Crystal  Symmetry  Theory  Result
TiPdZn2  Imm2  WC  unit cell volume 113.6 Å³; number of atoms in the cell 8; volume per atom 14.19 Å³
trigonal Na$_2$GeP$_2$S$_6$  No. 149  r²SCAN+rVV10  cell volume 245.5 Å³; number of formula units Z 1